Calculated properties

Formula  Symmetry  Theory  Heat capacity at constant pressure at 300 K by r2SCAN [J/(mol K)]
barium metaniobate (BaNb2O6)  C222_1  r²SCAN, quasi-harmonic to first order, at constant pressure, with the electrons' part, if any  176.4
AlB2-type yttrium diboride (YB2)  P6/mmm  r²SCAN, quasi-harmonic to first order, at constant pressure, with the electrons' part, if any  55.5